First-principles data

| compound | space group | method | remark | result |
|---|---|---|---|---|
| monoclinic C4H10Cl2N6O4Zn | #14 | MACE-MPA-0 (machine-learned potential) | - | unit-cell volume (54 atoms) 638.7 Å³ |
| triclinic SiP2OF2 | #2 | r²SCAN+rVV10 | - | unit-cell volume (Z = 12) 1143 Å³ |
| CsK2In3F12 | R-3m | r2SCAN meta-GGA | - | unit-cell volume (hexagonal axes, Z = 3) 1049 Å³; volume per atom 19.43 Å³ |
| Mn3GeC | Pm-3m | r2SCAN meta-GGA | - | unit-cell volume (5 atoms) 63.90 Å³ |
| trigonal CaZn2N2 | #164 | SCAN | - | unit-cell volume (5 atoms) 60.85 Å³ |
| cubic Ta3NbNi2 | #227 | r2SCAN meta-GGA | - | unit-cell volume 1496 Å³; number of formula units Z 16 |
| cubic Sc2Nb2O7 | #227 | DFT (PBEsol) | - | unit-cell volume 967.9 Å³; number of formula units Z 8 |
| orthorhombic BaMg | #63 | DFT-LDA | - | unit-cell volume (8 atoms) 292.2 Å³; volume per atom 36.52 Å³ |
| C26H24N2O6 | P-1 | r²SCAN+rVV10 | - | unit-cell volume (Z = 1) 520.8 Å³ |
| V4CoOs3 | Im-3m | DFT (PBEsol) | - | unit-cell volume 208.5 Å³; number of formula units Z 2 |
| orthorhombic Ti4Zn | #69 | PET-MAD-S 1.6 (machine-learned potential) | doubtful: it relaxed to a cell whose proportions differ from the given one's by over 8% | unit-cell volume (20 atoms) 332.6 Å³ |
| monoclinic CsRbK4I6 | #12 | r2SCAN meta-GGA | - | unit-cell volume (24 atoms) 1149 Å³; volume per atom 47.88 Å³ |
| rhombohedral Cd2Hg2SeTe3 | #160 | PET-MAD-S 1.6+D3(BJ) (machine-learned potential) | - | unit-cell volume (hexagonal axes) 796.9 Å³; number of formula units Z 3 |
| rhombohedral ordered InP0.75As0.25 | #166 | MACE-MPA-0 (machine-learned potential) | - | unit-cell volume (hexagonal axes) 520.0 Å³; number of atoms in the cell 24; volume per atom 21.67 Å³ |
| orthorhombic CdFe2S4 | #50 | r2SCAN meta-GGA | - | unit-cell volume 346.8 Å³; number of atoms in the cell 14 |
| trigonal YGaSe3 | #156 | rev-vdW-DF2 | - | unit-cell volume 133.3 Å³; number of formula units Z 1 |
| ZnAl2O4 spinel | #227 | DFT (PBEsol) | - | unit-cell volume 531.0 Å³; number of atoms in the cell 56; volume per atom 9.481 Å³ |
| Ag4Al | Immm | DFT (PBEsol) | - | unit-cell volume 163.3 Å³; number of atoms in the cell 10; volume per atom 16.33 Å³ |
| tetragonal PtTe4 | #83 | r²SCAN+rVV10 | - | unit-cell volume (Z = 1) 140.2 Å³ |
| LiMgPdSn-type TiFeCoSb | - | r2SCAN meta-GGA | - | unit-cell volume (Z = 4) 221.0 Å³ |
| rhombohedral Nb5C2N3 | #166 | rSCAN | - | unit-cell volume (hexagonal axes) 327.9 Å³; number of atoms in the cell 30; volume per atom 10.93 Å³ |
| hexagonal SiO2 | #179 | r2SCAN meta-GGA | - | unit-cell volume (Z = 6) 323.6 Å³ |
| tetragonal KHgBi | #129 | r²SCAN+rVV10 | - | unit-cell volume (6 atoms) 200.6 Å³ |
| IrSb3 | Im-3 | r²SCAN+rVV10 | - | unit-cell volume 802.9 Å³; number of formula units Z 8; volume per atom 25.09 Å³ |